First-principles data

[GGA-PBEsol] Tl2SnSe3 (P-1): unit-cell volume (12 atoms) = 349.2 Å³
[r²SCAN+rVV10] HfSn2S3Se3 (R3): unit-cell volume (hexagonal axes, 27 atoms) = 669.4 Å³, volume per atom = 24.79 Å³
[GGA-PBEsol] MgSnO3 (Amm2): unit-cell volume = 167.5 Å³, number of formula units Z = 2, volume per atom = 16.75 Å³
[r²SCAN] Ag6ZnGa8 (R-3): unit-cell volume (hexagonal axes, Z = 3) = 819.9 Å³
[DFT-LDA] RuCuAl2 (P4/mmm, no. 123): unit-cell volume = 51.11 Å³, number of formula units Z = 1, volume per atom = 12.78 Å³
[r²SCAN] BaBiCuF7 (P21/c, no. 14): unit-cell volume = 583.2 Å³, number of atoms in the cell = 40
[r²SCAN] Ba6SrIr (C2/c, no. 15): unit-cell volume (Z = 4) = 1853 Å³
[r²SCAN+U] YCdO2Cl (P2/m): unit-cell volume (10 atoms) = 169.1 Å³
[r²SCAN] PdTe2 (Pa-3): unit-cell volume (Z = 4) = 296.6 Å³
[PET-OMat-S+D3(BJ) (machine-learned potential)] TaNbO5 (I4mm, no. 107): unit-cell volume = 270.6 Å³, number of atoms in the cell = 14
[r²SCAN+rVV10] Ce5CmP6 (C2/m, no. 12): unit-cell volume = 606.7 Å³, number of atoms in the cell = 24
[SevenNet-0 (machine-learned potential)] fluorite cadmium difluoride: unit-cell volume (12 atoms) = 164.9 Å³, volume per atom = 13.74 Å³
[SevenNet-l3i5 (machine-learned potential)] ScAl2N3 (Immm): unit-cell volume (Z = 2) = 114.4 Å³
[r²SCAN] Co2Cu3Pt3 (Pm, no. 6): unit-cell volume = 104.5 Å³, number of formula units Z = 1
[r²SCAN] VRuAg2 (P4/nmm, no. 129): unit-cell volume (Z = 2) = 123.6 Å³, volume per atom = 15.45 Å³
[SevenNet-0 (machine-learned potential)] cobalt monoboride (CoB) (Pnma, no. 62): unit-cell volume = 61.88 Å³, number of atoms in the cell = 8